Calculated properties

r2SCAN gives Rb2Hg3ZnF12 in R-3m an energy above hull of 64 meV/atom, a cohesive energy of 2.75 eV/atom, a states at Fermi level of 0.26 per eV per atom, an unenhanced Sommerfeld coefficient of 11.0 mJ/(mol K²), a density of 5.16 g/cm³ and a formation energy with spin-orbit coupling of -1.920 eV/atom.
r2SCAN+rVV10 predicts that Nb2MoTe2Se4 in R3m has an energy above hull of 7 meV/atom, a cohesive energy of 4.70 eV/atom, a states at Fermi level of 0.37 per eV per atom, an unenhanced Sommerfeld coefficient of 7.83 mJ/(mol K²), a density of 6.70 g/cm³ and a formation energy with spin-orbit coupling of -0.771 eV/atom.
r2SCAN predicts that CoRhIr2 in I-4m2 has an energy above hull of 22 meV/atom, a cohesive energy of 6.10 eV/atom, a states at Fermi level of 0.93 per eV per atom, an unenhanced Sommerfeld coefficient of 8.76 mJ/(mol K²), a density of 16.93 g/cm³ and a formation energy with spin-orbit coupling of -0.006 eV/atom.
r2SCAN gives Cr2FeNi9 in P4/mmm an energy above hull of 21 meV/atom, a cohesive energy of 4.48 eV/atom, a states at Fermi level of 0.96 per eV per atom, an unenhanced Sommerfeld coefficient of 27.1 mJ/(mol K²) and a density of 8.67 g/cm³.
r2SCAN gives V2As in Cmce an energy above hull of 0.0 meV/atom, a cohesive energy of 4.65 eV/atom, a states at Fermi level of 0.46 per eV per atom, an unenhanced Sommerfeld coefficient of 3.24 mJ/(mol K²) and a density of 6.70 g/cm³. In the lab, V2As (phase not stated) shows a density of 6.39 g/cm³.
r2SCAN+rVV10 gives LaBi3 in Pm-3m an energy above hull of 28 meV/atom, a cohesive energy of 3.60 eV/atom, a states at Fermi level of 0.54 per eV per atom, an unenhanced Sommerfeld coefficient of 5.12 mJ/(mol K²), a density of 10.32 g/cm³ and a formation energy with spin-orbit coupling of -0.623 eV/atom.
r2SCAN+rVV10 predicts that glassy In2O3/Ga2O3-doped SnO2 (11.2 mol% In2O3 and 7.1 mol% Ga2O3) (remark: a learned potential made the glass) has a vibrational entropy at 300 K of 2.41 k_B per atom and a zero-point energy of 67.8 meV/atom.
r2SCAN gives amorphous Ni66W34 (remark: a learned potential made the glass; some cells are partly ordered) a vibrational entropy at 300 K of 3.93 k_B per atom and a zero-point energy of 33.4 meV/atom.